Computed values

At the r²SCAN shifted to the HSE06 gap level, SrMg2ReN4 in Pmn21 shows a computed onset energy in excess of the band gap E_g of 0.04 eV, an absorption threshold for vertical transitions at α = 10 μm⁻¹ of 1.31 eV, a coefficient of direct absorption for 589 nm light of 16 per μm and a η_max of an ideal 0.5 μm thick solar cell (direct transitions only) of 31.2 %.

At the r²SCAN shifted to the HSE06 gap level, Na2Rh2US6 in C2/m shows a computed onset energy in excess of the band gap E_g of 0.07 eV, an absorption threshold for vertical transitions at α = 10 μm⁻¹ of 2.37 eV, a coefficient of direct absorption for 589 nm light of 2.4 per μm and a η_max of an ideal 0.5 μm thick solar cell (direct transitions only) of 24.5 %.